First-principles data

formula  space group  system  theory  result
Cs3RbCu2P2  Pm  -  DFT (PBEsol)  me* 0.38 mₑ
BaSe3 (barium triselenide)  P-421m  self-trapped electron  r²SCAN+rVV10  stabilisation energy of the self-trapped state 0.02 eV; trap level below the conduction band edge 0.72 eV; lattice deformation energy 0.70 eV; activation energy for hopping 0.02 eV
(110) HfTaC2 surface  P4/nmm  11.3 Å film  DFT (PBEsol)  computed E_gap 0.00 eV
RbSi  P-43n  -  r2SCAN meta-GGA  dE_g/dP 140 meV/GPa; computed slope of Eg versus the natural logarithm of volume -2.18 eV; computed derivative of the smallest direct gap with respect to ln V -2.18 eV; bulk modulus 15.6 GPa